DFT results

At the r2SCAN+rVV10 level, Hg5Sb2Br5 (space group P-1) shows a computed band gap with SOC of 0.00 eV. At the hybrid DFT (HSE06) level, Li4Mg2HfZr3N8 (space group R-3m) shows a computed band gap with SOC of 2.38 eV.